First-principles data

compound  space group  system  method  remark  result
AlN  P63mc  S migration by the interstitial mechanism, wurtzite, charge -2  r²SCAN  r2SCAN's barrier changed by +0.35 eV from the smaller supercell to the larger, so it may not be converged in the cell's size  migration barrier within the (0 0 1) plane 1.05 eV; upper bound on the 3D migration barrier 1.68 eV
zinc-blende ZnSe  F-43m  palladium diffusing interstitially, net charge 0  r²SCAN  The lowest form's or the saddle's largest moves, in the smaller cell and then in HSE06, add up to over 0.8 Å, so HSE06's value is less sure  3D migration barrier 0.07 eV
Ga2O3  -  Br migration by the interstitial mechanism, β-phase, charge +1  RPA+ on r2SCAN's orbitals  this method missed its lab check  energy barrier to migration along [0 1 0] 0.19 eV
hexagonal lanthanum oxide  -  lithium diffusing interstitially, singly positive  HSE  The lowest form's or the saddle's largest moves, in the smaller cell and then in HSE06, add up to over 0.8 Å, so HSE06's value is less sure; this method missed its lab check  migration energy within the (0 0 1) plane 0.26 eV
GaP  -  Hf migration by the interstitial mechanism, zinc-blende, charge +4  RPA+ on HSE06's orbitals  -  3D migration barrier 2.40 eV
3C-silicon carbide  -  vanadium diffusing interstitially, doubly positive, unpaired electrons: 3  r²SCAN  If the spin changes on the way, to 1 unpaired electrons, the barrier in r2SCAN could be as low as 2.49 eV; If the spin changes on the way, to 1 unpaired electrons, the barrier in HSE06 could be as low as 2.58 eV; this method missed its lab check  3D migration barrier 2.89 eV
GeO2  -  Ni migration by the interstitial mechanism, α-quartz, charge +1, unpaired electrons: 1  RPA+ on r2SCAN's orbitals  this method missed its lab check  energy barrier to migration along [0 0 1] 0.23 eV
rock-salt lithium hydride  -  hydrogen vacancy migration, singly positive  r²SCAN  -  energy barrier of the shortest elementary jump (2.83 Å) 0.54 eV